Calculated properties

Compound  Symmetry  System  Functional  Remark  Result
CdZn2HgSeTe3  Cm  +2% biaxial strain in the (001) plane  LDA  -  energy difference ΔE with respect to the unstrained lattice 3.885 meV per atom; average in-plane stress (tensile positive) 1.057 GPa
In2GeTe (001) surface  I-42d, #122  top layer half a layer of In, then GeTe, from the bulk band edges  HSE06  -  E_vac − E_VBM 4.66 eV
TiMo2Ge6  C222  -  r2SCAN  -  elastic tensor component C44 116 GPa; elastic tensor component C55 111 GPa; elastic tensor component C66 111 GPa
ScHgAl  P63/mmc  -  r2SCAN  the magnetic order is undecided  maximum on-site magnetic moment 0.17 μB; saturation magnetization 0.00 T; magnitude of the spin polarization at the Fermi level 0.00 %; energy by which FM order is favored over the best competing order -1.3 meV per magnetic atom
Cu3WO5  Pc  -  r2SCAN+U  -  maximum on-site magnetic moment 0.59 μB; saturation magnetization 0.00 T; energy by which FM order is favored over the best competing order -45 meV per magnetic atom
Zr5CuBi3  P63/mcm, #193  -  r2SCAN  -  phonon energy at which the cumulative resistivity at 77 K reaches 50% of its total 10 meV
Ca2BiVO6  Cmc21, #36  Bi-on-Ca antisite defect (Bi_Ca)  r2SCAN with HSE06 band edges  -  ZPL for capture of a valence-band hole (initial charge state 0) 3.05 eV; lattice reorganization energy λ (h⁺ capture, initial q = 0) 0.93 eV; average phonon energy for hole capture in charge state 0 78 meV; lower bound on the electron–phonon coupling strength (Huang–Rhys S) for hole capture at defect charge 0 12.0; classical barrier for nonradiative hole capture in charge state 0 1.22 eV; emission peak energy for radiative hole capture in charge state 0 2.13 eV
BaLa2FeS5  I4/mcm, #140  -  r2SCAN  -  maximum spin magnetic moment on a single atom 3.330 μB
TaNbWMo3  P21/m, #11  -  r2SCAN  -  DOS(EF) (with SOC) 0.47 per eV per atom
ZrMo2O8  C2/m  -  r2SCAN+rVV10  -  nearest-neighbour bond length d(Mo–O) 1.72 Å; nearest-neighbour bond length d(Zr–O) 2.07 Å
Ba2LaInSe4  P2/m, #10  -  r2SCAN+rVV10  -  E above hull 115 meV per atom; cohesive energy of the solid 4.68 eV atom⁻¹; theoretical density 5.29 g/cm^3
MgZnTi2O6  R3, #146  -  derived from HSE06, and from the study of self-trapping (r2SCAN, with the carrier's self-interaction removed), with any spin-orbit correction  -  calculated energy gap, corrected for any spin-orbit coupling, minus the depth of the self-trapped electron state below the CBM 3.60 eV